Computed values

[r2SCAN+rVV10] Li2TcF6 (space group P42/mnm) (remark: the magnetic order is undecided): magnetic moment = 0.00 μB/formula unit
[r2SCAN+rVV10] HgSc2S4 (space group Fd-3m): magnetic moment = 0.00 μB/formula unit
[DFT (r2SCAN)] La2OSe2 (space group P21/c): magnetic moment = 0.00 μB/formula unit
[DFT (PBE)] LaMnAsBi (space group I4/mmm): magnetic moment = 0.00 μB/formula unit